[r2SCAN+rVV10] ordered In0.875Al0.125As (F-43m, cubic), neutral As vacancy, site 16e at 0.88 0.88 0.88, As-rich: E_f = 2.7 eV
[HSE06 hybrid DFT] NbCo4Ag (F-43m), neutral Co-on-Ag antisite, 24-atom cell, from the pure elements (remark: doubtful: it includes the strain energy of another functional's geometry): E_f = -1.1 eV
[PET-OMAD-S (machine-learned potential)] BaMg7Al5 (Cm, monoclinic), neutral Al vacancy (next to 3 Al and 7 Mg), 26-atom cell, from the pure elements: E_f = 0.8 eV
[DFT (PBEsol)] ScInGaN3 (Cm, monoclinic), neutral Ga self-interstitial, 36-atom cell, from the pure elements: E_f = 4.2 eV